First-principles data

## Nb2S5 [Pmma]
r2SCAN+rVV10 results
net spin moment: 0.0 μB/atom

## olivine-type Mg2S4Si
DFT (r2SCAN) results
net spin moment: 0.0 μB/atom

## Li2PaS3 [C2/m, monoclinic]
DFT (r2SCAN) results
net spin moment: 0.0 μB/atom

## K2Ag2NpS4 [C2/m]
DFT (r2SCAN) results
net spin moment: 0.0 μB/atom